r2SCAN meta-GGA gives Co2Ga3 [P-3m1] a bulk modulus B0 of 141 GPa.

r²SCAN+U predicts that Li2ZnCoF6 [R3] has an electric field gradient Vzz at Zn of 0.86 ×10²¹ V/m², an electric field gradient asymmetry η at the zinc nucleus of 0.00, an abs(CQ) for Zn of 2.54 MHz, a maximum zinc nuclear quadrupole resonance (NQR) frequency of 0.763 MHz, an electric field gradient Vzz at Co of 9.21 ×10²¹ V/m² and an electric field gradient asymmetry η at the cobalt nucleus of 0.00.

r²SCAN+U gives CuU3O10 [P-1] a mean net atomic charge of Cu from Bader analysis of 1.34 e, a mean net atomic charge of U from Bader analysis of 3.04 e and a mean net atomic charge of O from Bader analysis of -1.05 e.

DD-RSH-CAM gives Mn replacing Zn in AgZnPO4 [P2_1/c] (remark: further charges may be stable) an E(1+/0) - E_VBM of 1.23 eV and an E_CBM - E(1+/0) of 4.78 eV.

HSE06 hybrid DFT gives I-42d ZnSnSb2(110)/I-42d AgGaTe2(110) (remark: not checked against measurements) a valence band offset (ZnSnSb2 relative to AgGaTe2) of 0.58 eV and a conduction band offset (ZnSnSb2 relative to AgGaTe2) of -0.12 eV.

r2SCAN meta-GGA predicts that Y2RhAu [P4/mmm] has a mean atomic volume of 21.5 Å^3/atom.

r2SCAN meta-GGA gives MoNi9Sn2 [P4/mmm] a mean net atomic charge of Mo from Bader analysis of 0.77 e, a mean net atomic charge of Ni from Bader analysis of -0.20 e and a mean net atomic charge of Sn from Bader analysis of 0.53 e.

r2SCAN meta-GGA gives BaCuAg [P-6m2] a Fermi-level DOS projected onto Ba 5d orbitals (per eV per Ba atom) of 0.55, a Fermi-level DOS projected onto Cu 3d orbitals (per eV per Cu atom) of 0.043 and a Fermi-level DOS projected onto Ag 4d orbitals (per eV per Ag atom) of 0.025.

r2SCAN meta-GGA gives NiPd12Bi3 [P4/mmm] a DOS at EF of 0.44 per eV per atom.

r²SCAN+U+rVV10 predicts that RbCoBr3 [P6_3/mmc] has a nearest-neighbour Co–Br distance of 2.60 Å and a nearest-neighbour Rb–Br distance of 3.67 Å.

HISS predicts that La4Au3Ge [Pmm2] has a mean atomic volume of 28.1 Å^3/atom.

r2SCAN meta-GGA gives Mg2Pt2Al [Immm] an electric field gradient Vzz at Mg of -1.10 ×10²¹ V/m², an electric field gradient asymmetry η at the magnesium nucleus of 0.35, an abs(CQ) for Mg of 5.30 MHz, a maximum magnesium nuclear quadrupole resonance (NQR) frequency of 1.55 MHz, an electric field gradient Vzz at Al of 6.14 ×10²¹ V/m² and an electric field gradient asymmetry η at the aluminum nucleus of 0.50.

r2SCAN meta-GGA predicts that ZnInP [R-3m] has a 11 component of the elastic stiffness tensor in Voigt notation of 97.6 GPa, a 12 component of the elastic stiffness tensor in Voigt notation of 35.1 GPa, a 13 component of the elastic stiffness tensor in Voigt notation of 18.2 GPa, a 33 component of the elastic stiffness tensor in Voigt notation of 78.8 GPa, a 44 component of the elastic stiffness tensor in Voigt notation of 22.3 GPa and a 14 component of the elastic stiffness tensor in Voigt notation of 1.8 GPa.

r²SCAN+U predicts that Cs2LiNpBr6 [Fm-3m] has an abs(m_spin) on Np (SOC) of 3.64 μB and a net spin magnetic moment including spin–orbit interaction of 3.88 μB per formula unit.

HSE06 hybrid DFT predicts that F in an interstitial position in melt-quenched amorphous InGaZnO4 (site-averaged) (remark: this method missed its lab check; a learned potential made the glass; only 3 of 6 sites gave a value; often inside a band) has an Et − EV, vertical transition 0 → -1 of 3.18 eV and a vertical (Franck–Condon) 0 → -1 transition level below the CBM of -0.46 eV.

HSE06 hybrid DFT gives BaMn(AsO4)2 [C2/m] a theoretical bandgap of 3.57 eV.